formula	symmetry	functional	crystal density [g/cm^3]	energy relative to competing phases [meV atom⁻¹]	cohesive energy per atom [eV atom⁻¹]	total density of states (TDOS) at E_F [per eV per atom]
LiPdIn2	Fm-3m	r2SCAN+rVV10	8.23	2	3.36	0.23
Ta3Sb4	C2/m	r2SCAN+rVV10	10.87	187	5.20	0.46